Simulation summary

ScHf$_{4}$TaGe$_{4}$ (space group P4/m) by r²SCAN => mean energy of a set of vacancies 2.32 eV